Computed values

1. Pb2Sc2O5 (No. 123): r2SCAN+rVV10 cell volume (Z = 1) 131.0 Å³
2. RbBa3Ca12Nb16O48 (Pmmm): r²SCAN volume of the conventional unit cell (Z = 1) 1010 Å³
3. MgCd2CoO4 (No. 156): SevenNet-0 (machine-learned potential) (remark: not the ground state) unit-cell volume 116.4 Å³, number of formula units Z 1, volume per atom 14.55 Å³
4. Ag2BaSiTe4 (I222): PBE conventional cell volume 528.3 Å³, number of formula units Z 2
5. Ag2CuSn (Pmmn): PBE cell volume 143.2 Å³, number of atoms in the cell 8, volume per atom 17.90 Å³
6. rock-salt yttrium monoselenide (No. 225): r2SCAN+rVV10 conventional cell volume 189.0 Å³, number of atoms in the cell 8
7. TlBi2Te2 (No. 166): r2SCAN+rVV10 volume of the unit cell (hexagonal axes) 1032 Å³, number of formula units Z 6
8. CsLuCdS3 (No. 63): optB88-vdW volume of the unit cell (24 atoms) 669.1 Å³
9. GaB4N3P2 (R3m): GFN1-xTB (tight binding) cell volume (hexagonal axes, Z = 3) 290.2 Å³, volume per atom 9.673 Å³
10. SiGe8C7 (P3m1): GFN1-xTB (tight binding) cell volume V 232.3 Å³, number of formula units Z 1
11. Ba5Cd4Zn6O15 (C2/m): r²SCAN conventional cell volume (60 atoms) 867.0 Å³
12. CoAg2Al (No. 166): PET-OMat-S (machine-learned potential) unit-cell volume (hexagonal axes) 187.4 Å³, number of formula units Z 3